Q: What does r²SCAN give for Ti2NiOsSb2 (I-42d)?
A: The electron DOS effective mass is 1.8 mₑ, the electron effective density of states (Nc) at 300 K is 5.9e+19 cm⁻³, the splitting between the lowest and second-lowest conduction bands is 0.00 eV, the hole effective mass is 0.89 mₑ, the effective hole mass for density of states calculations is 0.82 mₑ and the 300 K effective density of valence-band states N_V is 1.9e+19 cm⁻³.

Q: What does r2SCAN+rVV10 give for C15H9BrN2O3S (P-1)?
A: The electron DOS effective mass is 6.4 mₑ, the electron effective density of states (Nc) at 300 K is 4.1e+20 cm⁻³, the splitting between the lowest and second-lowest conduction bands is 0.05 eV, the hole effective mass is 7.1 mₑ, the effective hole mass for density of states calculations is 6.3 mₑ and the 300 K effective density of valence-band states N_V is 3.9e+20 cm⁻³.

Task: estimate the r2SCAN+U result for CePaMoO6 (P-31c).
Answer: electron DOS effective mass 31 mₑ, electron effective density of states (Nc) at 300 K 4.3e+21 cm⁻³, energy offset of the next same-spin conduction band 0.00 eV, energy separation to the opposite-spin conduction band minimum 0.25 eV, hole effective mass 7.3 mₑ and effective hole mass for density of states calculations 13 mₑ

Task: estimate the r2SCAN+rVV10 result for RbNa2Bi (Pmmn).
Answer: electron DOS effective mass 0.077 mₑ, electron effective density of states (Nc) at 300 K 5.4e+17 cm⁻³, splitting between the lowest and second-lowest conduction bands 0.95 eV, hole effective mass 0.73 mₑ, effective hole mass for density of states calculations 1.9 mₑ and 300 K effective density of valence-band states N_V 6.4e+19 cm⁻³

Q: What does r2SCAN+U give for Cr2V2OF6 (Fd-3m)?
A: The electron DOS effective mass is 1.5 mₑ, the electron effective density of states (Nc) at 300 K is 4.6e+19 cm⁻³, the energy offset of the next same-spin conduction band is 0.71 eV, the energy separation to the opposite-spin conduction band minimum is 1.29 eV, the hole effective mass is 38 mₑ and the effective hole mass for density of states calculations is 19 mₑ.

Task: estimate the r2SCAN+rVV10 result for TlPb2LaS4 (P2/m).
Answer: electron DOS effective mass 1.4 mₑ, electron effective density of states (Nc) at 300 K 4.2e+19 cm⁻³, splitting between the lowest and second-lowest conduction bands 0.10 eV, hole effective mass 0.26 mₑ, effective hole mass for density of states calculations 0.25 mₑ and 300 K effective density of valence-band states N_V 3.1e+18 cm⁻³

Task: estimate the r2SCAN+U result for CaMn2HfO6 (R3).
Answer: electron DOS effective mass 2.9 mₑ, electron effective density of states (Nc) at 300 K 1.3e+20 cm⁻³, energy offset of the next same-spin conduction band 0.72 eV, energy separation to the opposite-spin conduction band minimum 1.64 eV, hole effective mass 0.98 mₑ and effective hole mass for density of states calculations 2.1 mₑ

Q: What does r²SCAN give for Ga2GeO5 (Cmcm)?
A: The electron DOS effective mass is 0.28 mₑ, the electron effective density of states (Nc) at 300 K is 3.7e+18 cm⁻³, the splitting between the lowest and second-lowest conduction bands is 2.14 eV, the hole effective mass is 1.6 mₑ, the effective hole mass for density of states calculations is 4.2 mₑ and the 300 K effective density of valence-band states N_V is 2.2e+20 cm⁻³.

Q: What does r2SCAN+rVV10 give for (H3O)Al(H5O2)F5·2H2O (Pc)?
A: The electron DOS effective mass is 0.54 mₑ, the electron effective density of states (Nc) at 300 K is 9.9e+18 cm⁻³, the splitting between the lowest and second-lowest conduction bands is 0.87 eV, the hole effective mass is 7.2 mₑ, the effective hole mass for density of states calculations is 10 mₑ and the 300 K effective density of valence-band states N_V is 8e+20 cm⁻³.

Q: What does r²SCAN give for SrGa2Si2O8 feldspar?
A: The electron DOS effective mass is 0.47 mₑ, the electron effective density of states (Nc) at 300 K is 8e+18 cm⁻³, the splitting between the lowest and second-lowest conduction bands is 1.50 eV, the hole effective mass is 13 mₑ, the effective hole mass for density of states calculations is 9.5 mₑ and the 300 K effective density of valence-band states N_V is 7.3e+20 cm⁻³.

Task: estimate the r²SCAN result for K3CuZn2F9 (C2/m).
Answer: electron DOS effective mass 6.9 mₑ, electron effective density of states (Nc) at 300 K 4.6e+20 cm⁻³, energy offset of the next same-spin conduction band 2.67 eV, hole effective mass 2.9 mₑ, effective hole mass for density of states calculations 4.5 mₑ and 300 K effective density of valence-band states N_V 2.4e+20 cm⁻³

Q: What does r²SCAN give for Eu2TeF2 (I4/mmm)?
A: The electron DOS effective mass is 0.32 mₑ, the electron effective density of states (Nc) at 300 K is 4.6e+18 cm⁻³, the energy offset of the next same-spin conduction band is 0.73 eV, the energy separation to the opposite-spin conduction band minimum is 0.72 eV, the effective hole mass for density of states calculations is 33 mₑ and the 300 K effective density of valence-band states N_V is 4.8e+21 cm⁻³.

Q: What does r2SCAN+U give for Li8Mn2Fe2O11 (P1)?
A: The electron DOS effective mass is 10 mₑ, the electron effective density of states (Nc) at 300 K is 8.1e+20 cm⁻³, the energy offset of the next same-spin conduction band is 0.76 eV, the hole effective mass is 17 mₑ, the effective hole mass for density of states calculations is 12 mₑ and the 300 K effective density of valence-band states N_V is 1.1e+21 cm⁻³.

Q: What does r²SCAN give for K3AgPb2O6 (C2/m)?
A: The electron DOS effective mass is 0.39 mₑ, the electron effective density of states (Nc) at 300 K is 6.1e+18 cm⁻³, the splitting between the lowest and second-lowest conduction bands is 2.49 eV, the hole effective mass is 3.8 mₑ, the effective hole mass for density of states calculations is 5.6 mₑ and the 300 K effective density of valence-band states N_V is 3.3e+20 cm⁻³.

Task: estimate the r2SCAN+rVV10 result for C14H17FO4 (P-1).
Answer: electron DOS effective mass 4.7 mₑ, electron effective density of states (Nc) at 300 K 2.6e+20 cm⁻³, splitting between the lowest and second-lowest conduction bands 0.31 eV, effective hole mass for density of states calculations 18 mₑ, 300 K effective density of valence-band states N_V 1.9e+21 cm⁻³ and energy separation between the two highest valence bands 0.00 eV

Task: estimate the r²SCAN result for AgCuF4 (C2/c).
Answer: electron DOS effective mass 3.2 mₑ, electron effective density of states (Nc) at 300 K 1.4e+20 cm⁻³, splitting between the lowest and second-lowest conduction bands 0.00 eV, hole effective mass 6.6 mₑ, effective hole mass for density of states calculations 16 mₑ and 300 K effective density of valence-band states N_V 1.6e+21 cm⁻³

Q: What does r²SCAN give for Na2AgAsO4 (Pmn21)?
A: The electron DOS effective mass is 0.41 mₑ, the electron effective density of states (Nc) at 300 K is 6.7e+18 cm⁻³, the splitting between the lowest and second-lowest conduction bands is 2.53 eV, the hole effective mass is 4.7 mₑ, the effective hole mass for density of states calculations is 9.9 mₑ and the 300 K effective density of valence-band states N_V is 7.8e+20 cm⁻³.

Task: estimate the r2SCAN+rVV10 result for KBiP2S7 (P21/c).
Answer: electron DOS effective mass 2.8 mₑ, electron effective density of states (Nc) at 300 K 1.2e+20 cm⁻³, splitting between the lowest and second-lowest conduction bands 0.00 eV, hole effective mass 4.3 mₑ, effective hole mass for density of states calculations 7.1 mₑ and 300 K effective density of valence-band states N_V 4.8e+20 cm⁻³

Q: What does r2SCAN+rVV10 give for HgCd7Te8 (F-43m)?
A: The electron DOS effective mass is 0.079 mₑ, the electron effective density of states (Nc) at 300 K is 5.6e+17 cm⁻³, the splitting between the lowest and second-lowest conduction bands is 0.75 eV, the hole effective mass is 0.56 mₑ, the effective hole mass for density of states calculations is 1.6 mₑ and the 300 K effective density of valence-band states N_V is 5.2e+19 cm⁻³.

Q: What does r2SCAN+U+rVV10 give for ordered TiI1.5Cl1.5 (Amm2)?
A: The electron DOS effective mass is 10 mₑ, the electron effective density of states (Nc) at 300 K is 8.3e+20 cm⁻³, the energy offset of the next same-spin conduction band is 0.00 eV, the hole effective mass is 2.9 mₑ, the effective hole mass for density of states calculations is 6.4 mₑ and the 300 K effective density of valence-band states N_V is 4.1e+20 cm⁻³.

Task: estimate the r2SCAN+rVV10 result for C10H9N3O4 (P-1).
Answer: electron DOS effective mass 6.7 mₑ, electron effective density of states (Nc) at 300 K 4.3e+20 cm⁻³, splitting between the lowest and second-lowest conduction bands 0.02 eV, hole effective mass 9.6 mₑ, effective hole mass for density of states calculations 12 mₑ and 300 K effective density of valence-band states N_V 1e+21 cm⁻³

Q: What does r²SCAN give for Ba9Sc2Si6O24 (R-3)?
A: The electron DOS effective mass is 2.1 mₑ, the electron effective density of states (Nc) at 300 K is 7.6e+19 cm⁻³, the splitting between the lowest and second-lowest conduction bands is 0.02 eV, the hole effective mass is 9.2 mₑ, the effective hole mass for density of states calculations is 13 mₑ and the 300 K effective density of valence-band states N_V is 1.2e+21 cm⁻³.

Q: What does r²SCAN give for orthorhombic BaF2 (Pnma)?
A: The electron DOS effective mass is 0.79 mₑ, the electron effective density of states (Nc) at 300 K is 1.7e+19 cm⁻³, the splitting between the lowest and second-lowest conduction bands is 0.21 eV, the hole effective mass is 5.7 mₑ, the effective hole mass for density of states calculations is 8.1 mₑ and the 300 K effective density of valence-band states N_V is 5.8e+20 cm⁻³.

Q: What does r2SCAN+rVV10 give for Rb2LiSbBr6 (Fm-3m)?
A: The electron DOS effective mass is 1.4 mₑ, the electron effective density of states (Nc) at 300 K is 4.3e+19 cm⁻³, the splitting between the lowest and second-lowest conduction bands is 0.94 eV, the hole effective mass is 1.1 mₑ, the effective hole mass for density of states calculations is 3.7 mₑ and the 300 K effective density of valence-band states N_V is 1.8e+20 cm⁻³.